DFT results

Formula; Space group; Method; Result; observed
CaCl3Cs; #148; r2SCAN+rVV10; "ρ 2.71 g/cm3; cohesive energy of the solid 4.00 eV atom⁻¹"; CaCl3Cs (Pm-3m): density 2.9 g/cm³
AgCuSe; #129; r2SCAN+rVV10; "ρ 8.04 g/cm3; ΔE vs. competing phases 47 meV/atom; cohesive energy of the solid 3.43 eV atom⁻¹; D(EF) 0.07 per eV per atom"; density 7.91 g/cm³ (tetragonal)
Lu2O3; #167; PBE; "ρ 9.48 g/cm3; cohesive energy of the solid 7.02 eV atom⁻¹"; Lu2O3 (cubic, Ia-3): density 9.41 g/cm³ (298 K)
ScNbGe; P-62m; r2SCAN; "ρ 6.18 g/cm3; ΔE vs. competing phases 160 meV/atom; cohesive energy of the solid 5.34 eV atom⁻¹; D(EF) 0.74 per eV per atom"; -
CaC2; P3121; r2SCAN; "ρ 2.17 g/cm3; cohesive energy of the solid 5.90 eV atom⁻¹"; CaC2 (tetragonal, I4/mmm): density 2.22 g/cm³ (298 K)
HfRhSi; #62; r2SCAN; "ρ 10.97 g/cm3; cohesive energy of the solid 6.61 eV atom⁻¹; D(EF) 0.64 per eV per atom"; -
Ba2CaCrO6; Fm-3m; r2SCAN+U; "ρ 5.56 g/cm3; ΔE vs. competing phases 98 meV/atom"; -
Ba2Mg2S3Se; #8; r2SCAN+rVV10; "ρ 3.88 g/cm3; ΔE vs. competing phases 34 meV/atom; cohesive energy of the solid 4.53 eV atom⁻¹"; -
Rb2CoH5; Fmm2; r2SCAN; "ρ 2.62 g/cm3; cohesive energy of the solid 2.32 eV atom⁻¹"; -
Cs2I6NaRh; #225; r2SCAN+rVV10; "ρ 4.95 g/cm3; ΔE vs. competing phases 50 meV/atom; cohesive energy of the solid 2.83 eV atom⁻¹"; -
BiCaHgO3; #164; r2SCAN+rVV10; "ρ 7.97 g/cm3; ΔE vs. competing phases 161 meV/atom; cohesive energy of the solid 3.95 eV atom⁻¹"; -
AsCVW2; #63; r2SCAN; "ρ 12.76 g/cm3; cohesive energy of the solid 6.32 eV atom⁻¹; D(EF) 0.587 per eV per atom"; -